| Crystal | Space group | Case | Functional | Molar heat capacity at constant volume at 298 K (harmonic, r²SCAN) [J/(mol K)] | observed |
|---|---|---|---|---|---|
| Rb3Se2S | P-62m | - | r2SCAN, harmonic, at constant volume | 145.2 | - |
| ZnTiN2 | Pna21 | element: Zn | r2SCAN, harmonic, at constant volume | 73.2 | - |
| brenkite (Ca2CO3F2) | - | - | r2SCAN, harmonic, at constant volume | 144.8 | - |
| Zn6Sr5NaO12 | P2_1 | - | r2SCAN, harmonic, at constant volume | 511 | - |
| Ho2Ti2O7 (holmium titanate) | Fd-3m | - | r2SCAN, harmonic, at constant volume | 213 | - |
| ScMg2O3 | Immm | - | r2SCAN, harmonic, at constant volume | 116.4 | - |
| Nb3Ba4O10 | I4/mmm | - | r2SCAN, harmonic, at constant volume | 352 | - |
| Cu2AgPS4 | I-42m | - | r2SCAN, harmonic, at constant volume | 177.6 | - |
| Ti3ON3 | I-43m | - | r2SCAN, harmonic, at constant volume | 126.7 | - |
| Zr2Ba3O6 | I4/mmm | - | r2SCAN, harmonic, at constant volume | 239 | - |
| Mo2NbTiYO12 | Cm | - | r2SCAN+rVV10, harmonic, at constant volume | 311 | - |
| NbTi2B6 | P6/mmm | - | r2SCAN, harmonic, at constant volume | 135.0 | - |
| CaLiSbSiO6 | P4_2/n | - | r2SCAN, harmonic, at constant volume | 178 | - |
| Zn3Mo | Pm-3m | - | r2SCAN, harmonic, at constant volume | 93.6 | - |
| Al2YSi2 | P-3m1 | - | r2SCAN, harmonic, at constant volume | 109.5 | - |
| La8Zn7C8Bi | Cm | - | r2SCAN, harmonic, at constant volume | 526 | - |
| MgO (magnesia) | P6_3/mmc | - | r2SCAN, harmonic, at constant volume | 36.6 | MgO (periclase, Fm-3m): heat capacity 8.94 cal/(mol K) (298 K) |
| CaF2-type nickel disilicide (NiSi2) | - | - | r2SCAN, harmonic, at constant volume | 63.6 | - |
| SrGeB2O6 | R-3 | - | r2SCAN, harmonic, at constant volume | 154 | - |
| GaSiO3 | P-31m | - | r2SCAN, harmonic, at constant volume | 79.5 | - |
| YLaTe3 | Cmcm | - | r2SCAN, harmonic, at constant volume | 122.0 | - |
| AuSc2 | Pnma | - | r2SCAN, harmonic, at constant volume | 71.1 | - |
| Ga4HgSb4Te | R3m | - | r2SCAN, harmonic, at constant volume | 239 | - |
| Al3AgAs2Te2 | P-4m2 | - | r2SCAN, harmonic, at constant volume | 182.4 | - |
| NbBO4 | I41/amd | - | r2SCAN, harmonic, at constant volume | 88.8 | - |
| GaNi2O4 | Fd-3m | - | r2SCAN, harmonic, at constant volume | 137.2 | - |
| AuCdTb11Ge11O42 | P-3m1 | element: Ge | r2SCAN, harmonic, at constant volume | 1234 | - |
| Al2Co7Fe2B8 | Immm | - | r2SCAN, harmonic, at constant volume | 348 | - |
| AgSbO3 (silver antimonate) | F-43m | - | r2SCAN, harmonic, at constant volume | 97.5 | - |
| rocksaline WMgN2 | - | - | r2SCAN, harmonic, at constant volume | 68.0 | - |
| ZnTe | F-43m | - | r2SCAN+rVV10, harmonic, at constant volume | 48.0 | heat capacity 51 J/(mol K) (cubic, 300 K) |
| Ba5SiI4 | I4/m | - | r2SCAN, harmonic, at constant volume | 245 | - |